We ran HSE06 on monoclinic Sr₉P₅N (No. 8) (remark: doubtful: the cell and its end members may not have kept one structure) and found that its energy of mixing from Sr3N2 and Sr3P2 in the C2/m structure is 45.77 meV/atom.
We ran r2SCAN on cubic RhMnCrSi (No. 216) and found that its mean Bader basin volume (Cr) is 10.8 Å³, its mean Bader basin volume (Mn) is 10.2 Å³, its mean Bader basin volume (Rh) is 16.8 Å³ and its mean Bader basin volume (Si) is 13.2 Å³.
We ran r2SCAN on the WIr–c-BN(110) interface and found that its interface energy is 4.29 J/m².
When tetragonal SnScLa (No. 129) is calculated with r2SCAN, the site moments (La) is 0.35 μB, the site moments (Sc) is 0.64 μB and the site moments (Sn) is -0.06 μB.
When α-MoHg₂O₄ is calculated with r2SCAN+rVV10 and r2SCAN, the mean longitudinal polar phonon is 41 meV.
We ran HSE06 on monoclinic Mn₃AgCl₈ (No. 12) and found that its calculated band gap is 0.61 eV.
We ran r2SCAN on orthorhombic Ti₂ZrGe (No. 63) and found that its absorption of a small sphere in water (400 to 700 nm) is 14 μm²/μm³ and its absorption of a small sphere in water (700 to 1350 nm) is 4.6 μm²/μm³.
When Bi(Se) in 2H-NbSe₂ (1 in 36) is calculated with r2SCAN+D3(BJ), the lattice constant a is 3.448 Å, the lattice constant c is 13.03 Å, the mean distance from the doped site to its 3 nearest neighbours is 3.094 Å and the change in volume per atom is 0.044 %.
We ran r2SCAN+DMFT at 600 K with a fixed double counting on Mn2NbGa (Fm-3m) (double counting: fixed, bands: r2scan, kelvin: 600) and found that its magnetic ions' share of the states at the poorer edge of the gap by DMFT, taken as 0 if there is no gap or a wide band sets it is 0.00 %.
When orthorhombic Ga₂Zn₅Mg (No. 71) is calculated with r2SCAN, the volume is 16.7 Å³/atom.
We ran r2SCAN shifted to the HSE06 gap on orthorhombic BeP₂O₆ (No. 20) and found that its refractive index at long wavelengths is 1.52, its electronic permittivity is 2.30, its refractive index at 589 nm is 1.53, its birefringence at long wavelengths is 0.015, its birefringence at 589 nm is 0.016 and its Abbe number is 91.
When the Va(O)–Si(Al) pair in alpha-Al₂O₃ (No. 167) is calculated with PBE0 (remark: Si_Al–v_O(-3) can rearrange into a lower defect; Si_Al–v_O can rearrange into a lower defect; some electrons of Si_Al(-3) may be the host's own), the binding energy (positive if they attract) (Si_Al(-3) + v_O(0) → Si_Al–v_O(-3)) is 3.04 eV.
When Ba vacancy in Ba2TiSi2O8 (P4bm) is calculated with r2SCAN with HSE06 band edges (remark: further charges may be stable), the zero phonon line (electron capture at charge -1) is 3.87 eV, the relaxation energy (electron capture at charge -1) is 1.40 eV, the mean phonon energy (electron capture at charge -1) is 76 meV, the lower bound on the Huang Rhys factor (electron capture at charge -1) is 18.3, the classical barrier to nonradiative capture (electron capture at charge -1) is 1.09 eV and the emission peak if radiative (electron capture at charge -1) is 2.47 eV.
When TaNbRhPt (Pmmm) is calculated with r2SCAN, the unscreened plasma energy of free electrons is 6.94 eV, the least unscreened plasma energy over polarisations is 6.78 eV, the lowest plasmon is 13.61 eV, the sunlight absorbed by an opaque piece is 36 %, the daylight through a 10 nm film is 14 % and the width of hyperbolic range is 0.00 eV.
We ran r2SCAN on orthorhombic Al₄Cu₂LaSi (No. 25) and found that its colour CIELAB (L*) is 80, its colour CIELAB (a*) is -1, its colour CIELAB (b*) is -2 and its colour CIELAB (C*) is 3.
We ran TPSS on L12 Fe₃Ge (+3% biaxial strain in the (001) plane) and found that its calculated band gap is 0.00 eV.